First-principles data

Formula & Symmetry & Theory & Remark & Energy of mixing from Ti5Al and Ti5Ga in the Cmmm structure [meV/atom] \\
\hline
monoclinic Ti$_{10}$AlGa & C2/m & r2SCAN+SOC & doubtful: it includes the strain energy of another functional's geometry & 0.906 \\